First-principles data

alpha-Al2O3 (space group R-3c), Zr on Al's site by hybrid DFT (HSE06) -> zero-phonon line for hole capture in charge state 0 6.14 eV, relaxation energy for hole capture in charge state 0 1.13 eV, average phonon energy for hole capture in charge state 0 93 meV, HR factor S, lower limit (h⁺ capture, charge state 0) 12.2, classical NMP hole-capture barrier (initial charge state 0) 5.53 eV, photoluminescence peak energy for radiative recombination of a valence-band hole with the defect in charge state 0 5.00 eV